With r²SCAN, we obtain for Gd3As2Te (P-3m1, No. 164) a conventional cell volume (Z = 1) of 162.1 Å³. Calculations on rock-salt MgS (Fm-3m, No. 225) with AM05 yield a conventional cell volume of 139.5 Å³ and a number of atoms in the cell of 8. With GGA-PBEsol, we obtain for FeIr4Cd3 (P4/mmm, No. 123) a conventional cell volume of 123.3 Å³, a number of atoms in the cell of 8 and a volume per atom of 15.41 Å³. Calculations on Mn5In (Cmmm) with r²SCAN (remark: doubtful: it relaxed to a cell whose proportions differ from the given one's by over 8%) yield a conventional cell volume of 193.6 Å³ and a number of formula units Z of 2. With PET-OMat-S (machine-learned potential), we obtain for CdSn2Se2Te (Fmmm, No. 69) a conventional cell volume of 678.4 Å³ and a number of atoms in the cell of 24. Calculations on TiO2 (P6222, No. 180) with GGA-PBE yield a conventional cell volume of 180.1 Å³, a number of formula units Z of 3 and a volume per atom of 20.01 Å³. Calculations on HfTi3Si2Ge2 (Pm, No. 6) with r²SCAN yield a conventional cell volume of 127.4 Å³ and a number of formula units Z of 1. With MACE-MPA-0 (machine-learned potential), we obtain for TaCoIrAl5 (Pmm2) a conventional cell volume (Z = 1) of 114.5 Å³ and a volume per atom of 14.31 Å³. Calculations on ScIr2AuB2 (Cmmm, No. 65) with HSE06 yield a conventional cell volume (12 atoms) of 162.3 Å³. With GAM, we obtain for BaSn2 (P-3m1, No. 164) a conventional cell volume of 118.4 Å³ and a number of atoms in the cell of 3. Calculations on V3Sb2 (R-3m, No. 166) with GGA-PBEsol yield a conventional cell volume (hexagonal axes) of 519.3 Å³ and a number of atoms in the cell of 30. Calculations on Cd5SeTe4 (R3m, No. 160) with PET-OMat-S (machine-learned potential) yield a conventional cell volume (hexagonal axes) of 1051 Å³ and a number of formula units Z of 3. With GFN1-xTB (tight binding), we obtain for ZrPt2Se6 (P-3m1) (remark: doubtful: it relaxed to a cell whose proportions differ from the given one's by over 8%) a conventional cell volume (Z = 1) of 182.2 Å³. Calculations on RbAgHgSe2 (I-4m2, No. 119) with r²SCAN+rVV10 yield a conventional cell volume (10 atoms) of 270.1 Å³ and a volume per atom of 27.01 Å³. Calculations on WPt4 (I4/m) with GGA-PBEsol yield a conventional cell volume (10 atoms) of 150.0 Å³ and a volume per atom of 15.00 Å³. Calculations on Al3InN4 (P-43m, No. 215) with GGA-PBEsol yield a conventional cell volume (8 atoms) of 92.67 Å³. Calculations on Pb2GaNbO6 (Amm2, No. 38) with MACE-MPA-0 (machine-learned potential) yield a conventional cell volume (20 atoms) of 272.0 Å³. Calculations on TiSe2 (P42/mnm, No. 136) with GGA-PBEsol yield a conventional cell volume of 131.2 Å³ and a number of atoms in the cell of 6. With PBE+D3(BJ), we obtain for NbW3SeS3Te4 (Pm, No. 6) a conventional cell volume of 257.1 Å³, a number of atoms in the cell of 12 and a volume per atom of 21.43 Å³. Calculations on V5Si3 (I4/mcm, No. 140) with HSE06 yield a conventional cell volume of 404.2 Å³ and a number of atoms in the cell of 32. Calculations on PdGaIn4 (P4/mmm) with N12 yield a conventional cell volume (6 atoms) of 137.5 Å³. With r²SCAN+rVV10, we obtain for BaCrTe3 (Pbcm, No. 57) a conventional cell volume of 613.4 Å³ and a number of atoms in the cell of 20. Calculations on BeAl2O4 (Pnma) with r²SCANh yield a conventional cell volume of 225.7 Å³ and a number of atoms in the cell of 28. Calculations on LiAgCaPbBr6 (R3, No. 146) with MACE-MPA-0 (machine-learned potential) yield a conventional cell volume (hexagonal axes, Z = 3) of 927.2 Å³ and a volume per atom of 30.91 Å³.